Calculated properties

Mo4GaSe4S4 (Cm) / PET-OMat-S (machine-learned potential) / unit cell volume (26 atoms): 501.2 Å³
MnP-type PtGe / PBE / unit cell volume (8 atoms): 134.9 Å³ / volume per atom: 16.87 Å³
CdSn2Te3 (P-3m1, No. 164) / PET-OMat-S (machine-learned potential) / unit cell volume: 188.7 Å³ / number of formula units Z: 1
Cs5As2At (I4/mcm, No. 140) / r2SCAN+rVV10 / volume of the conventional unit cell: 1503 Å³ / number of formula units Z: 4 / volume per atom: 46.97 Å³
W2RuPt (I4/mmm) / optB88-vdW / volume of the unit cell: 122.3 Å³ / number of formula units Z: 2
C13H9BrN2O2Se (P2_1/c, No. 14) / r2SCAN+D3(BJ)-ATM / cell volume (112 atoms): 1230 Å³
Sc6InN7 (R-3m, No. 166) / PET-OMAD-S (machine-learned potential) / unit cell volume (hexagonal axes): 476.5 Å³ / number of formula units Z: 3
Sr2Ti2P2OF2 (I4/mmm, No. 139) / r2SCAN / volume of the conventional unit cell (18 atoms): 307.2 Å³ / volume per atom: 17.07 Å³
CsRbCd2P2 (P-3m1, No. 164) / HSE06 / unit cell volume: 190.3 Å³ / number of formula units Z: 1 / volume per atom: 31.71 Å³
cubic SrTiO3 / r2SCAN / volume of the unit cell (5 atoms): 59.92 Å³
CaMgScWO6 (Cm, No. 8) / r2SCAN / unit cell volume (20 atoms): 231.3 Å³ / volume per atom: 11.57 Å³
Hf2TiSe3S3 (P1, No. 1) / rVV10 / unit-cell volume (Z = 1): 209.9 Å³
MgIn2GeN4 (I-42m) / r2SCAN / volume of the conventional unit cell (16 atoms): 217.6 Å³
RuCoCu2 (P3m1, No. 156) / PBEsol / conventional cell volume (4 atoms): 47.15 Å³ / volume per atom: 11.79 Å³
orthorhombic Fe3B (Pnma) / r2SCAN / volume of the conventional unit cell: 159.0 Å³ / number of formula units Z: 4 / volume per atom: 9.940 Å³
1T-HfSe2 (P-3m1, No. 164) / LDA / unit cell volume (Z = 1): 69.89 Å³